Calculations on Sc₃O₂F₅ (Pnma) with r2SCAN yield a unit cell volume of 428.0 Å³ and a number of formula units Z of 4.